Computed values

r2SCAN+U gives NiMnAsO6 (P-31c) a ΔE_f of -1.39 eV atom⁻¹. DFT (PBEsol) predicts that the scandium aluminum nitride Sc2AlN3 (I4/mmm) has a G_H of 166.8 GPa, a modulus of elasticity (Hill average) of 398.5 GPa, a second-order elastic constant C11 of 447.6 GPa, a second-order elastic constant C12 of 68.08 GPa, a second-order elastic constant C13 of 130.0 GPa and a second-order elastic constant C33 of 407.8 GPa. SevenNet-l3i5 (machine-learned potential) predicts that HfZr (P-6m2) has a lowest zone-centre optic mode frequency (negative when imaginary) of 64.38 1/cm. r2SCAN meta-GGA gives Sc3CoGa3 (C2/m) an elastic shear modulus of 51 GPa. DFT (PBEsol) predicts that In3AlN3Sb (Cm) has an incompressibility of 103 GPa. optB86b-vdW gives Nb2SiSe4Cl3 (R3) an energy cost of exfoliation per unit area (ΔE_exf) of 12.1 meV/Å². r2SCAN+rVV10 with HSE06 band edges gives P41212 SiO2(101) on I222 Ag2BaSnSe4(010) a ΔE_v (SiO2 relative to Ag2BaSnSe4) of -4.46 eV and a ΔE_c (SiO2 relative to Ag2BaSnSe4) of 2.22 eV. RPA@r2SCAN gives MoN (molybdenum mononitride) (Pnma) a ΔE_f of -0.42 eV atom⁻¹. In experiments on MoN (phase not stated), the formation enthalpy is -70 kJ/mol. r2SCAN+rVV10 gives SnO2(100) with a Ca2SnO4(101) overlayer, fit 2 a work of separation W_sep of 1.39 J m-2, a shortest interfacial contact distance of 2.07 Å and an interface dipole potential of -2.08 eV. r2SCAN meta-GGA predicts that ordered Hf0.5Zr0.5TaN2 (Pmm2) has an e-ph coupling constant of 0.438 and an electron mean free path at 300 K of 6.247 nm. HSE06 hybrid DFT predicts that Mg_{Hf}-Al_{Hf} in ordered Hf0.5Zr0.5O2 (Pc) (an ordered alloy) has a metastable (2−/3−) thermodynamic transition level above the valence band edge of 1.56 eV and a metastable (2−/3−) thermodynamic transition level below the conduction band edge of 4.03 eV. r2SCAN shifted to the HSE06 gap predicts that the yttrium zinc platinum oxide Y2ZnPtO6 (P21/c) has a zero-frequency electronic refractive index of 2.23, an optical dielectric constant of 4.98, a real part of the complex refractive index at 589 nm of 2.30, a birefringence in the long-wavelength limit of 0.065, a birefringence (λ = 589 nm) of 0.073 and an Abbe value of 23. r2SCAN meta-GGA gives the niobium chromium silicide Nb2Cr4Si5 (Ibam) (remark: has imaginary modes) a most negative phonon frequency of -104 1/cm and an ω_max of 517 1/cm. BEEF-vdW predicts that Ge4SiC3 (R3m) has a calculated band gap of 0.00 eV. r2SCAN+U gives the calcium iron oxide Ca2FeO4 (Pbam) a volume scaling exponent of the magnetic moment of 0.09 and a bulk modulus of 132 GPa. r2SCAN+rVV10 predicts that the barium aluminum arsenide Ba3Al3As5 (R-3c) has an elastic shear modulus of 20 GPa and a Young's modulus of 52 GPa. r2SCAN meta-GGA predicts that C4H6O7Sr (P21) has a refractive index n_b (E ∥ b) of 1.558, a n for E ∥ (θ = 68° from z, φ = 180° from x) of 1.561 and a n for E ∥ (θ = 22° from z, φ = 0° from x) of 1.593. r2SCAN meta-GGA gives intermetallic Co4Rh5 (I4/mmm) a reflectivity at 450 nm of 68 %, a reflectivity at 550 nm of 71 %, a reflectivity at 633 nm of 74 % and a reflectivity at 650 nm of 74 %. r2SCAN meta-GGA gives CaW2Si2C (P4/mmm) an unscreened intraband plasma energy of 3.84 eV, an unscreened plasma energy (minimum over polarisation directions) of 2.71 eV, an energy of the lowest plasmon mode of 19.50 eV, a solar-weighted absorptance of an optically thick sample of 48 %, a visible transmittance T_vis at a film thickness of 10 nm of 20 % and a width of the hyperbolic frequency range of 0.00 eV. SevenNet-0 (machine-learned potential) predicts that VMn3Se6 (R-3) (-0.8% biaxial strain in the (0001) plane) has a volume per atom of 20.6 Å³ per atom. r2SCAN meta-GGA predicts that intermetallic Zr3Mn2Fe (P4/mmm) has a total magnetic moment per atom of 1.01 μB/atom. a dielectric-dependent hybrid + SOC gives SrSn0.25Ge0.75O3/La0.5Bi0.5GaO3 on SrTiO3(001) a ΔE_v (SrSn0.25Ge0.75O3 relative to La0.5Bi0.5GaO3) of -0.681 eV, a calculated energy gap of SrSn0.25Ge0.75O3 of 2.985 eV and a calculated energy gap of La0.5Bi0.5GaO3 of 4.110 eV. r2SCAN+U shifted to the HSE06 gap gives FeSn2F11 (Ibam) a lowest photon energy with direct absorption coefficient α_dir ≥ 1 μm⁻¹ of 4.70 eV, a calculated energy difference ΔE (absorption onset minus band gap) of 0.04 eV, a lowest photon energy with direct absorption coefficient α_dir ≥ 10 μm⁻¹ of 5.51 eV, an optical absorption coefficient for vertical transitions at a wavelength of 589 nm of 0.00 per μm and an ideal solar cell efficiency for a 0.5 μm thick absorber with direct absorption only of 0.0 %. r2SCAN meta-GGA gives the potassium platinum sulfide KPt2S3 (R-3m) a mean K on-site force constant of 22 N/m, a mean Pt on-site force constant of 266 N/m and a mean S on-site force constant of 176 N/m. r2SCAN meta-GGA gives CaRhSn (P4/nmm) a reflectivity at 450 nm of 45 %, a reflectivity at 550 nm of 47 %, a reflectivity at 633 nm of 51 % and a reflectivity at 650 nm of 52 %. r2SCAN meta-GGA gives the strontium copper plutonium sulfide SrCuPuS3 (Cmcm) a μ_0M_s of 0.43 T. r2SCAN meta-GGA predicts that intermetallic VNi3Pd12 (P4/mmm) has a μ_0M_s of 0.22 T. r2SCAN meta-GGA gives the francium niobium fluoride Fr2NbF6 (C2/m) a Nb 4d PDOS per atom integrated over occupied states of 2.5, a normalized first moment of the occupied Nb 4d projected density of states about the VBM of -5.69 eV, a F 2p PDOS per atom integrated over occupied states of 5.6 and a normalized first moment of the occupied F 2p projected density of states about the VBM of -6.40 eV. r2SCAN meta-GGA predicts that intermetallic LuZn12 (I4/mmm) has a C11 of 199 GPa, a C12 of 39.3 GPa, a C13 of 61.7 GPa, a C33 of 151 GPa, a C44 of 64.8 GPa and a C66 of 50.7 GPa. DFT (PBEsol) predicts that ordered In0.25Ga0.75As (Pmm2) (-0.5% biaxial strain in the (010) plane) has a lowest zone-centre optic mode frequency (negative when imaginary) of 52.88 1/cm. WC predicts that TaNb2Si6 (C222) (remark: doubtful: it includes the strain energy of another functional's geometry) has a ΔE_f of -0.61 eV atom⁻¹. r2SCAN shifted to the HSE06 gap predicts that the rubidium sodium rhodium hydride Rb2NaRhH6 (P-3m1) has a lowest photon energy with direct absorption coefficient α_dir ≥ 1 μm⁻¹ of 4.77 eV, a calculated energy difference ΔE (absorption onset minus band gap) of 0.30 eV, a lowest photon energy with direct absorption coefficient α_dir ≥ 10 μm⁻¹ of 5.42 eV, an optical absorption coefficient for vertical transitions at a wavelength of 589 nm of 0.00 per μm and an ideal solar cell efficiency for a 0.5 μm thick absorber with direct absorption only of 0.0 %.